Calculated properties

crystal	symmetry	case	theory	remark	result
LiTbO2	Pnma	electrons	HSE	-	largest ratio of power factor to scattering time at 300 K 8.9 ×10¹⁰ W/(m K² s); largest ratio of power factor to scattering time at 600 K 23 ×10¹⁰ W/(m K² s); largest ratio of power factor to scattering time at 900 K 42 ×10¹⁰ W/(m K² s)
monoclinic La2MgMoO6	#14	-	r2SCAN+U	-	EFG tensor eigenvalue V_zz for La -11.1 ×10²¹ V/m²; EFG asymmetry parameter η at the La site 0.34; unsigned quadrupole coupling constant (QCC) of La 55.4 MHz; highest-frequency La NQR line 11.7 MHz; EFG tensor eigenvalue V_zz for Mg -0.69 ×10²¹ V/m²; EFG asymmetry parameter η at the Mg site 0.70
triclinic NaNpH2Cl8	#2	-	r2SCAN+rVV10	-	net spin moment 0.2 μB per atom
rhombohedral RbTbSe2(0001) on trigonal Se(10-10)	-	-	r2SCAN+rVV10 with HSE06 band edges	4f levels left out	valence band offset E_v(RbTbSe2) − E_v(Se) 1.44 eV; conduction band offset E_c(RbTbSe2) − E_c(Se) 2.41 eV
rhombohedral Mn3AlI7	#148	-	r2SCAN+U+rVV10	-	crystal density 4.37 g/cm3; formation energy with respect to competing phases 156 meV atom⁻¹
trigonal BaCd2P2	#164	-	r2SCAN+rVV10	-	hull distance 0.0 meV atom⁻¹; cohesive energy E_c 3.15 eV per atom; crystal density 5.56 g/cm3
rhombohedral SrCa6O(PO4)4	#166	p-type carriers	HSE06 + spin-orbit coupling	The holes are so heavy that they may hop rather than move in bands, which the calculation assumes	largest ratio of power factor to scattering time at 300 K 7.8 ×10¹⁰ W/(m K² s); largest ratio of power factor to scattering time at 600 K 6.7 ×10¹⁰ W/(m K² s); largest ratio of power factor to scattering time at 900 K 5.5 ×10¹⁰ W/(m K² s)
rhombohedral Al4P2AsSb	#160	-	DFT-LDA	-	formation energy per atom -0.4 eV per atom
rhombohedral CaNi12P6	#166	-	r²SCAN	-	reflectivity at 450 nm 41 %; reflectivity at 550 nm 42 %; reflectivity at 633 nm 47 %; reflectivity at 650 nm 48 %
Mg2V(PO4)(P2O7)	P21/c	-	r2SCAN+U	-	atomic volume 12 Å3/atom
orthorhombic RhCu5Zn2	#55	-	r²SCAN	-	absorptive part of the interband relative permittivity at 0.5 eV 123; absorptive part of the interband relative permittivity at 0.75 eV 74; absorptive part of the interband relative permittivity at 1 eV 39; absorptive part of the interband relative permittivity at 1.25 eV 24; absorptive part of the interband relative permittivity at 1.5 eV 21; absorptive part of the interband relative permittivity at 2 eV 22
Na2AuF8	C2/m	-	r²SCAN	-	density-of-states mass of conduction electrons 7.8 m0; effective density of states for electrons at T = 300 K 5.5e+20 cm^-3; separation between the lowest conduction band and the next one of the same spin 0.12 eV; energy of the opposite-spin conduction band minimum above the CBM 0.00 eV; hole DOS effective mass 15 m0; effective valence band density of states (300 K) 1.4e+21 cm^-3